{"compound": "Cs2MgSnTe4", "space_group": "I-42m", "method": "PET-MAD-S 1.6 (machine-learned potential)", "unit cell volume (Z = 2) [Å³]": 638.3, "volume per atom [Å³]": 39.90}
{"compound": "Co4ZnGaN2", "space_group": "P-6m2", "method": "GGA-PBEsol", "volume of the conventional unit cell (8 atoms) [Å³]": 79.54}
{"compound": "GaIn4SbAs4", "space_group": "No. 44", "method": "MACE-MPA-0+D3(BJ) (machine-learned potential)", "cell volume V [Å³]": 572.7, "number of atoms in the cell": 20}
{"compound": "Al2InP3", "space_group": "No. 156", "method": "PBE+D3", "cell volume (Z = 1) [Å³]": 133.3}
{"compound": "TiVO4", "space_group": "Cmmm", "method": "GGA-PBEsol", "unit cell volume [Å³]": 120.5, "number of atoms in the cell": 12, "volume per atom [Å³]": 10.04}
{"compound": "SiGe7", "space_group": "Pmm2", "method": "SevenNet-l3i5 (machine-learned potential)", "volume of the unit cell [Å³]": 186.3, "number of formula units Z": 1}
{"compound": "Fe2Ba3O6", "space_group": "No. 64", "method": "r²SCAN+U", "volume of the conventional unit cell (44 atoms) [Å³]": 781.0, "volume per atom [Å³]": 17.75}
{"compound": "Au2O3Se3S", "space_group": "No. 1", "method": "r²SCAN+rVV10", "cell volume [Å³]": 911.2, "number of formula units Z": 5}
{"compound": "K4As3PH4", "space_group": "No. 1", "method": "PET-MAD-S 1.6 (machine-learned potential)", "unit cell volume (Z = 1) [Å³]": 325.8}
{"compound": "Li4Ag3NaS4", "space_group": "No. 215", "method": "GGA-PBE", "cell volume [Å³]": 222.3, "number of formula units Z": 1, "volume per atom [Å³]": 18.52}
{"compound": "Cd3ZnLi4As4", "space_group": "No. 215", "method": "GGA-PBE", "unit cell volume [Å³]": 242.8, "number of formula units Z": 1}
{"compound": "Cs2Hg6S7", "space_group": "P42nm", "method": "DFT-LDA", "unit-cell volume [Å³]": 774.6, "number of formula units Z": 2}
{"compound": "rocksalt ScS", "method": "PW91", "volume of the conventional unit cell (Z = 4) [Å³]": 142.6, "volume per atom [Å³]": 17.82}
{"compound": "Pb", "space_group": "No. 225", "method": "r²SCAN+rVV10", "cell volume V (4 atoms) [Å³]": 121.8}
{"compound": "ordered Zr0.5Ti0.5Se2", "space_group": "No. 119", "method": "PET-OMat-S (machine-learned potential)", "cell volume [Å³]": 305.8, "number of atoms in the cell": 12}
{"compound": "Ga3PBiSb", "space_group": "No. 156", "method": "GGA-PBEsol", "volume of the unit cell (6 atoms) [Å³]": 159.7, "volume per atom [Å³]": 26.62}